First-principles data

When Mg2LaZn2 (I4/mmm) is calculated with DFT (r2SCAN), the lowest zone-center optical phonon frequency (negative if imaginary) is 96.20 1/cm.

We ran r2SCAN+rVV10 on RbLiGa<sub>2</sub>Br<sub>8</sub> (R-3) and found that its mean atoms-in-molecules (AIM) charge on Rb is 0.88 e, its mean atoms-in-molecules (AIM) charge on Li is 0.92 e, its mean atoms-in-molecules (AIM) charge on Ga is 1.40 e and its mean atoms-in-molecules (AIM) charge on Br is -0.58 e.

When AlSn<sub>2</sub>TaO<sub>6</sub> (Fm-3m) is calculated with SevenNet-0 (machine-learned potential), the enthalpy of formation is -2.14 eV atom⁻¹.

We ran r2SCAN+U on Ba4Y2Fe2O11 (Pmc21) and found that its valence band effective density of states N<sub>v</sub> at 300 K is 1e+20 per cm³, its ΔE to next VB (same spin) is 0.12 eV and its absolute VBM↑–VBM↓ separation is 0.31 eV.

We ran MACE-MPA-0 (machine-learned potential) on a TiGeO<sub>4</sub>(110) slab (C2/m) (7.0 Å thick) and found that its E<sub>surf</sub> is 0.52 J/m².

When MnTe (manganese telluride) (I4/m) is calculated with SevenNet-l3i5 (machine-learned potential) (remark: doubtful: the cell is unstable against strain in DFT), the C44 is 14.90 GPa, the Hill-averaged Poisson ratio is 0.307, the speed of sound (longitudinal, polycrystalline) is 2.755 km s⁻¹, the transverse elastic wave velocity in the polycrystal is 1.454 km s⁻¹ and the Debye temperature Θ<sub>D</sub> from the average sound velocity is 160.1 K. Experiment gives MnTe (hexagonal, P63/mmc) a longitudinal speed of sound of 3.42 km/s (82 K, in 40 kOe magnetic field), a transverse speed of sound of 1.83 km/s (81 K, in 40 kOe magnetic field) and a Debye temperature of 160 K.

When C24H16Br4Cu2FeN8 (P-1) is calculated with r2SCAN+rVV10 shifted to the HSE06 gap, the refractive index in the long-wavelength limit is 1.92, the high-frequency dielectric constant is 3.68, the refractive index at 589 nm is 1.99, the zero-frequency electronic birefringence Δn(0) is 0.327, the birefringence at 589 nm is 0.361 and the V<sub>d</sub> is 15.

When RaCaScPO<sub>6</sub> (F-43m) (fixed RaCaScSbO<sub>6</sub> cell) is calculated with DFT (r2SCAN) (remark: doubtful), the electron band mass is 0.70 mₑ.

When BaIr<sub>2</sub>SnSb (P2<sub>1</sub>/m) is calculated with DFT (r2SCAN), the tin 5p occupation number per atom is 2.7, the band center ε_5p − E<sub>F</sub> of occupied Sn states is -3.25 eV, the antimony 5s occupation number per atom is 1.6, the band center ε_5s − E<sub>F</sub> of occupied Sb states is -10.18 eV, the antimony 5p occupation number per atom is 3.5 and the band center ε_5p − E<sub>F</sub> of occupied Sb states is -4.04 eV.

We ran r2SCAN+rVV10 shifted to the HSE06 gap on C<sub>11</sub>H<sub>9</sub>Br<sub>3</sub>Cu<sub>2</sub>N<sub>2</sub>O<sub>2</sub> (P-1) and found that its refractive index in the long-wavelength limit is 1.82, its high-frequency dielectric constant is 3.32, its refractive index at 589 nm is 1.87, its zero-frequency electronic birefringence Δn(0) is 0.234, its birefringence at 589 nm is 0.262 and its V<sub>d</sub> is 22.

We ran DFT (r2SCAN) on ZnGa<sub>3</sub>Al<sub>4</sub> (Pmna) and found that its ε<sub>2</sub>^inter(0.5 eV) is 263, its ε<sub>2</sub>^inter(0.75 eV) is 102, its ε<sub>2</sub>^inter(1 eV) is 50, its ε<sub>2</sub>^inter(1.25 eV) is 48, its ε<sub>2</sub>^inter(1.5 eV) is 49 and its ε<sub>2</sub>^inter(2 eV) is 20.

We ran vdW-DF-cx on ScAsS<sub>4</sub> (P-1) and found that its calculated band-gap energy is 1.18 eV.

When ThCr<sub>2</sub>Ge<sub>2</sub> (I4/mmm) is calculated with DFT (r2SCAN) (remark: doubtful: it includes the strain energy of another functional's geometry), the enthalpy of formation is -0.49 eV atom⁻¹.

When Tl<sub>3</sub>AgU<sub>2</sub>Te<sub>6</sub> (C2/m) is calculated with r2SCAN+rVV10, the minimum U–Te interatomic distance is 3.05 Å, the minimum Ag–Te interatomic distance is 3.06 Å and the minimum Tl–Te interatomic distance is 3.39 Å.

When CuH<sub>2</sub>C<sub>10</sub>O<sub>4</sub>F<sub>12</sub> (P-1) is calculated with r2SCAN+rVV10, the electron density-of-states effective mass is 20 mₑ, the N<sub>c</sub> at 300 K is 2.2e+21 per cm³, the CB1–CB2 separation within the CBM spin channel is 0.82 eV, the E<sub>CBM</sub>(opposite spin) − E<sub>CBM</sub> is 0.78 eV, the valence-band density-of-states effective mass is 19 mₑ and the valence band effective density of states N<sub>v</sub> at 300 K is 2.1e+21 per cm³.

When a Mg<sub>3</sub>Ag<sub>2</sub>(001) slab (I4/mmm) (slab: large) is calculated with RPBE, the energy of hydrogen adsorption with the revised Perdew–Burke–Ernzerhof (RPBE) functional is 0.07 eV, the CO adsorption energy (RPBE) is -0.35 eV and the E<sub>ads</sub>(H) − E<sub>ads</sub>(CO) (RPBE) is 0.42 eV.

When In<sub>2</sub>(CN<sub>2</sub>)<sub>3</sub> (R-3c) is calculated with DFT (r2SCAN), the averaged In self-IFC is 211 N/m, the averaged C self-IFC is 893 N/m and the averaged N self-IFC is 524 N/m.

We ran DFT-LDA on NbNi (Pmma) and found that its N(E) within ~0.2 eV of E<sub>F</sub> is 1.109 states/eV per atom and its mean Fermi velocity ⟨v<sub>F</sub>⟩ is 2.967 10⁵ m/s.

When GaSe (C2/m) (at 600 K) is calculated with r2SCAN+rVV10, the frequency at 50% cumulative lattice thermal conductivity is 40 1/cm and the frequency at 90% cumulative lattice thermal conductivity is 95 1/cm.

We ran DFT (r2SCAN) on Rb<sub>3</sub>Cu<sub>8</sub>Se<sub>6</sub> (C2/m) and found that its colour parameter L* is 57, its CIELAB a* (+ red, − green) is -4, its CIELAB yellow-blue coordinate b* is 3 and its chroma C* is 5.

When amorphous N55Si30B15 at 2.854 g/cm³ is calculated with r2SCAN+rVV10 (remark: a learned potential made the glass), the specific heat capacity in the harmonic approximation at 500 K is 1.04 J g⁻¹ K⁻¹ and the specific heat capacity in the harmonic approximation at 600 K is 1.13 J g⁻¹ K⁻¹.

When PtCo<sub>4</sub>Ni<sub>3</sub> (P3m1) is calculated with DFT (r2SCAN), the enthalpy of formation is 0.04 eV atom⁻¹.

We ran DFT (r2SCAN) on Heusler Pd<sub>2</sub>HfAl and found that its bulk modulus B<sub>0</sub> is 169 GPa.

We ran PET-OMat-S (machine-learned potential) on B1 Ca1 Co3 Cu1 (No. 191) (+0.75% biaxial strain parallel to (0001)) and found that its average volume per atom is 12.8 A^3/atom.

When BiHf<sub>7</sub>Si<sub>7</sub>BO<sub>32</sub> (Pmm2) is calculated with r2SCAN+rVV10, the ρ<sub>calc</sub> is 7.10 g/cm³, the E<sub>hull</sub> (compound itself excluded from the hull) is 34 meV atom⁻¹ and the E<sub>coh</sub> per atom is 7.01 eV atom⁻¹.

We ran HSEsol on C<sub>4</sub>H<sub>2</sub>N<sub>2</sub>O<sub>4</sub> (P2<sub>1</sub>/c) (under an applied pressure of 4.5 GPa) and found that its calculated lowest direct bandgap is 3.564 eV.

We ran DFT (r2SCAN) on La<sub>2</sub>TiRh<sub>3</sub>Ge<sub>4</sub> (P-4m2) and found that its magnitude of the Ti quadrupole coupling constant is 9.15 MHz and its Ti NQR frequency ν<sub>NQR</sub> (highest line) is 1.96 MHz.

When Ti<sub>2</sub>TaAl<sub>5</sub> (Pmmm) is calculated with MACE-MPA-0 (machine-learned potential) (remark: without LO-TO splitting), the ω<sub>max</sub>(Γ) is 332 1/cm.

When Ta3SBr7 (Cm) is calculated with hybrid DFT (HSE06), the calculated band-gap energy is 1.58 eV.

When CaAu<sub>2</sub> (Imma) is calculated with DFT (r2SCAN), the unscreened plasma energy ħω_pl is 5.4 eV, the rms Fermi velocity is 0.90 ×10⁶ m/s, the Fermi-level density of states g(E<sub>F</sub>) summed over spin is 0.31 per eV per atom, the dimensionless electron–phonon coupling (EPC) strength λ is 0.33, the electron-phonon coupling parameter for transport is 0.32 and the phonon energy at which the cumulative transport electron-phonon coupling reaches half its total is 5.8 meV.

We ran HSE06 with spin–orbit coupling on the junction between InAs and Zn<sub>0.25</sub>Cd<sub>0.5</sub>Mg<sub>0.25</sub>Se, (110) orientation, at the in-plane lattice constant of InAs (remark: this method failed a lab check: barrier for electrons) and found that its conduction band step from InAs to Zn<sub>0.25</sub>Cd<sub>0.5</sub>Mg<sub>0.25</sub>Se is 0.548 eV.

We ran r2SCAN+rVV10 on Fm-3m Pd(100) on F-43m ScNiBi(100) and found that its closest atomic contact across the interface is 2.45 Å and its interface dipole barrier is 1.42 eV.